DFT results

IrSr$_{2}$P (Amm2), 193Ir Mössbauer spectroscopy / r2SCAN+rVV10 / isomer shift against Ir metal (Ir) 1.05 mm/s
IrFeKO$_{6}$ (C2), 193Ir Mössbauer spectroscopy / r2SCAN meta-GGA / isomer shift against Ir metal (Ir) 1.61 mm/s
Ir$_{3}$MnLa$_{2}$ (R$\bar{3}$m), 193Ir Mössbauer spectroscopy / r2SCAN meta-GGA / isomer shift against Ir metal (Ir) 1.09 mm/s
IrNiSi$_{2}$ (Pmc2$_{1}$), 193Ir Mössbauer spectroscopy / r2SCAN meta-GGA / isomer shift against Ir metal (Ir) -0.14 mm/s